Simulation summary

Crystal  Space group  Functional  Result
Sr2AgIrO6  P-1  r2SCAN meta-GGA  spontaneous electric polarisation (Ps) 0.0 μC/cm2
AsSeS  P2₁  r2SCAN+rVV10  spontaneous electric polarisation (Ps) 0.0 μC/cm2; upper bound on the polarization switching barrier 1.7 meV atom⁻¹; upper limit on the depth of the polar energy well -0.8 meV atom⁻¹; total-energy difference E(nonpolar reference) − E(polar) -0.8 meV atom⁻¹